Simulation summary

According to an independent-particle absorption spectrum (r2SCAN, shifted to HSE06's gap), MgTi2Rh2Sn2 (space group I-42d) (remark: by direct transitions alone, 0.28 eV above the indirect gap) has a photon energy at which absorption reaches 1 per μm of 1.42 eV.

At the PET-OMAD-S (machine-learned potential) level, zinc-blende AlP (space group F-43m) (+1% uniaxial strain along [111]) shows an energy relative to the unstrained cell of 0.883 meV/atom and a uniaxial stress, positive in tension of 1.377 GPa.

At the r²SCAN level, Ca2Ti5O12 (space group P-1) shows a calculated least direct gap of 3.27 eV.

According to PBEsol, Reuss's bound at 300 K, Ca3Ag3Sb2P (space group P-62m) has a Reuss bulk modulus at 300 K by PBEsol of 58 GPa.